Simulation summary

r2SCAN meta-GGA run on SnPtNb6 (space group #200) finished: unscreened plasma frequency = 2.90 eV, root-mean-square Fermi velocity = 2.07 ×10⁵ m/s, ρ0 × λ = 14.0 ×10⁻¹⁶ Ω m², current spin polarisation P = -13 %